{"formula": "La2Rh2Sb", "sg": "Immm", "xc": "OFR2", "cell volume V (10 atoms) [Å³]": 227.1, "volume per atom [Å³]": 22.71}
{"formula": "monoclinic Pb2 Rb2 Se1 Te2", "sg": "C2/m", "xc": "r²SCAN+rVV10", "cell volume V [Å³]": 587.9, "number of atoms in the cell": 14}
{"formula": "rhombohedral Ca2 Cu17", "sg": "R-3m", "xc": "r²SCAN", "cell volume V (hexagonal axes, 57 atoms) [Å³]": 770.6, "volume per atom [Å³]": 13.52}
{"formula": "monoclinic As1 Sb2 Te2", "sg": "C2/m", "xc": "rev-vdW-DF2", "cell volume V (Z = 4) [Å³]": 598.0}
{"formula": "trigonal Al1 Cu5 La12 S28 Si3", "sg": "P3", "xc": "rev-vdW-DF2", "cell volume V [Å³]": 1074, "number of atoms in the cell": 49}
{"formula": "monoclinic Hf5 N6 Zr1", "sg": "C2/m", "xc": "SevenNet-0 (machine-learned potential)", "cell volume V [Å³]": 282.9, "number of atoms in the cell": 24}
{"formula": "CeNi2O4", "sg": "P4/nmm", "xc": "r²SCAN+U", "cell volume V (Z = 2) [Å³]": 157.1, "volume per atom [Å³]": 11.22}
{"formula": "triclinic Ba(PF₆)₂ (barium hexafluorophosphate)", "sg": "P1", "xc": "r²SCAN+rVV10", "cell volume V (15 atoms) [Å³]": 198.2}
{"formula": "trigonal Cs1 Ge1 I1 O6", "sg": "P312", "xc": "HSE06", "cell volume V (9 atoms) [Å³]": 151.4}
{"formula": "InN (indium nitride)", "xc": "PET-MAD-S 1.6 (machine-learned potential)", "cell volume V (Z = 2) [Å³]": 62.18}
{"formula": "tetragonal Ca3 Cl2 Ga2 O5", "sg": "I4/mmm", "xc": "SevenNet-0+D3(BJ) (machine-learned potential)", "cell volume V [Å³]": 336.4, "number of formula units Z": 2}
{"formula": "tetragonal Au1 Cu1 Lu10", "sg": "I4/mmm", "xc": "r²SCAN", "cell volume V (24 atoms) [Å³]": 637.2}
{"formula": "hexagonal N1 S1 Y2", "sg": "P6₃/mmc", "xc": "PET-OMat-S (machine-learned potential)", "cell volume V (8 atoms) [Å³]": 143.4}
{"formula": "tetragonal Mg1 N1 O1 Sc1", "sg": "P4/mmm", "xc": "OFR2", "cell volume V (4 atoms) [Å³]": 41.94, "volume per atom [Å³]": 10.49}
{"formula": "Ba2Sn2O5S", "sg": "Pmmm", "xc": "PBE", "cell volume V (Z = 1) [Å³]": 167.4}
{"formula": "altaite (lead telluride)", "xc": "PET-OMat-S (machine-learned potential)", "cell volume V [Å³]": 284.0, "number of formula units Z": 4}